First-principles data

According to DFT-r2SCAN, K3Mg2AsO6 in No. 12 has a conventional cell volume of 293.3 Å³, a number of atoms in the cell of 24 and a volume per atom of 12.22 Å³. According to DFT-PBEsol, Ta4IrZn3 in No. 47 has a conventional cell volume (8 atoms) of 124.1 Å³ and a volume per atom of 15.51 Å³. According to DFT-r2SCAN, Sc3GaO6 in No. 206 has a conventional cell volume of 912.8 Å³ and a number of formula units Z of 8. According to vdW-DF-C09, In4GaN2As3 in No. 160 has a conventional cell volume (hexagonal axes, 30 atoms) of 666.4 Å³.